Simulation summary

[DFT (r2SCAN)] Ag3PO4 in R3c: K = 81.0 GPa
[DFT (r2SCAN)] V3W3B8 in Pmm2: K = 319 GPa